r²SCAN run on Fe7Ti3O15 (1 0 0) (Cc, monoclinic) finished: γ_surf = 1.1 J/m^2
r²SCAN run on Fe7Al (1 0 0) (I4/mmm, tetragonal) finished: γ_surf = 2.4 J/m^2
r²SCAN run on wurtzite-stannite Cu2CdSiS4 (1 2 0), CuS-terminated, with CdS and S beneath finished: γ_surf = 0.3 J/m^2
r²SCAN run on Mn7Al19 (P-3m1), (0001) surface finished: γ_surf = 1.4 J/m^2
r²SCAN run on Ti6Mo2Ge (11-23) (R-3, rhombohedral) finished: γ_surf = 1.9 J/m^2
r²SCAN run on CuAl2AsSe2 (I-4m2), (100) surface, 5.9 Å film finished: γ_surf = 0.7 J/m^2
r2SCAN+rVV10 run on P2Cl4 (P21/c), (10-2) surface finished: γ_surf = 0.1 J/m^2
GGA-PBEsol run on Hf3Zn3N (Fd-3m), (110) surface finished: γ_surf = 2.1 J/m^2
r²SCAN run on Cu2Mg2Hg3CdGa2Te10 (C2), (101) surface finished: γ_surf = 0.3 J/m^2
r²SCAN run on TiPtAl (0001) (P6_3/mmc, hexagonal) finished: γ_surf = 1.6 J/m^2
r²SCAN run on DyP5 (P21/m), (10-2) surface, ending in half a plane of P over DyP2 finished: γ_surf = 0.9 J/m^2
r2SCAN+U run on BaCaFeF7 (0 1 0) (P2/c, monoclinic), terminated by half a layer of F, with 2 F beneath finished: γ_surf = 0.5 J/m^2